With r2SCAN+rVV10, we obtain for the Ba-Sn-Bi compound BaSn6Bi2 in C2/m, No. 12 a width of the photon-energy range with hyperbolic dispersion of 0.00 eV and a mean imaginary part of the interband dielectric function from 800 to 2500 nm of 47.
With DFT (r2SCAN), we obtain for Sc3Pd2Au3 in P-62m a width of the photon-energy range with hyperbolic dispersion of 0.00 eV and a mean imaginary part of the interband dielectric function from 800 to 2500 nm of 39.
With DFT (r2SCAN), we obtain for the Pt-Sn-Bi compound Pt2SnBi in Pmmn, No. 59 a width of the photon-energy range with hyperbolic dispersion of 0.00 eV and a mean imaginary part of the interband dielectric function from 800 to 2500 nm of 50.
Calculations on yttrium gallium sulfide (Y6GaS4) in Cmcm, No. 63 with DFT (r2SCAN) yield a width of the photon-energy range with hyperbolic dispersion of 0.00 eV and a mean imaginary part of the interband dielectric function from 800 to 2500 nm of 30.
Calculations on lanthanum gold sulfide (La5AuS4) in C2/m, No. 12 with r2SCAN+rVV10 yield a width of the photon-energy range with hyperbolic dispersion of 0.00 eV and a mean imaginary part of the interband dielectric function from 800 to 2500 nm of 29.
Calculations on ordered Ta4.5Nb0.5Se0.5S1.5 in P4mm, No. 99 with r2SCAN+rVV10 yield a width of the photon-energy range with hyperbolic dispersion of 0.00 eV and a mean imaginary part of the interband dielectric function from 800 to 2500 nm of 42.
Calculations on the Y-Au-Al compound Y4Au3Al in Pmm2, No. 25 with DFT (r2SCAN) yield a width of the photon-energy range with hyperbolic dispersion of 0.00 eV and a mean imaginary part of the interband dielectric function from 800 to 2500 nm of 37.
With DFT (r2SCAN), we obtain for ordered ScMg2.5Zn0.5 in Amm2, No. 38 a width of the photon-energy range with hyperbolic dispersion of 0.00 eV and a mean imaginary part of the interband dielectric function from 800 to 2500 nm of 36.